First-principles data

compound	space group	method	result
ordered SnS0.8Se0.2	R-3m, No. 166	PBEsol	cell volume V (hexagonal axes) 724.8 Å³; number of atoms in the cell 30; volume per atom 24.16 Å³
V3Al	Pm-3n, No. 223	rVV10	cell volume 111.6 Å³; number of formula units Z 2
ordered Cd0.6Zn0.4Se0.8Te0.2	R3m, No. 160	HISS+SOC	volume of the unit cell (hexagonal axes) 818.2 Å³; number of atoms in the cell 30; volume per atom 27.27 Å³
Al2NP	Cm	PBEsol	cell volume (Z = 4) 235.8 Å³
U3Pt3Ga8	Immm	PBEsol	unit cell volume (Z = 2) 493.6 Å³; volume per atom 17.63 Å³
TaCr	Pm-3m	LDA	cell volume (2 atoms) 27.98 Å³
CuSi3	P-3m1, No. 164	r2SCAN	cell volume 568.3 Å³; number of atoms in the cell 32; volume per atom 17.76 Å³
AgHg2GaTe4	I-4, No. 82	r2SCAN	volume of the conventional unit cell 527.7 Å³; number of formula units Z 2
platinum diselenide (PtSe2)	R-3m, No. 166	HSE06+D3	conventional cell volume (hexagonal axes, 9 atoms) 203.4 Å³
Dy2O2(CN2)	P-3m1, No. 164	r2SCAN	conventional cell volume 96.95 Å³; number of formula units Z 1
Co4Hf3V	Im-3m	PBEsol	unit cell volume 230.1 Å³; number of formula units Z 2
In2GaNAs2	I-4m2	PET-MAD-S 1.6 (machine-learned potential)	unit cell volume (Z = 2) 261.4 Å³